Within PBE+D3(BJ), an ultrathin sheet of α-tin monoxide (2 layers) is found to have an energy of cleavage of 0.6 J/m2.

A sheet of WS2 (P63/mmc) (2 layers) was studied in DFT-LDA, where its energy of cleavage equals 0.2 J/m2.